Simulation summary

Q: What does r²SCAN+rVV10 give for monoclinic C₃H₅N₅ (P2₁/c)?
A: The E_f is -0.17 eV/atom.

Task: estimate the SOGGA result for PbCr2O6 (P-31m).
Answer: E_f -1.63 eV/atom

Q: What does DFT-r2SCAN give for InGa3P2Sb2 (P3m1) (-1.5% biaxial strain in the (0001) plane)?
A: The lowest q = 0 optical phonon frequency ν_opt (minus sign if imaginary) is 39.47 cm⁻¹.

Task: estimate the DFT-r2SCAN result for tetragonal AgSr₃O₄ (P4/mmm).
Answer: cell volume per atom 16.1 A^3/atom

Q: What does PBEsol with spin–orbit coupling give for orthorhombic Au₃Rb₂ (Immm)?
A: The energy below which phonons contribute half of the electrical resistivity at 77 K is 6.5 meV.

Q: What does DFT-r2SCAN give for monoclinic BaNaBO₃ (C2/m)?
A: The static k value is 9.9.

Task: estimate the DFT-r2SCAN result for orthorhombic MoTi₂Si₆ (C222) (remark: metallic, and in good metals electrons carry most of the heat).
Answer: electronic heat conductivity λ_e at 300 K by the Wiedemann–Franz–Lorenz law 43 W m⁻¹ K⁻¹, Pugh's ratio B/G 1.17, compressional wave velocity 8.71 km s⁻¹, transverse wave speed c_T 5.51 km s⁻¹, average sound velocity 6.06 km s⁻¹, T_D 754 K and κ_ph,min 1.9 W m⁻¹ K⁻¹

Task: estimate the r²SCAN+rVV10 result for ZnSe(110) (F4̄3m) on top of Ag₂O(110) (Pn3̄m).
Answer: work of interfacial separation 1.08 J/m^2, minimum interfacial distance 1.92 Å and interface dipole Δ 0.87 eV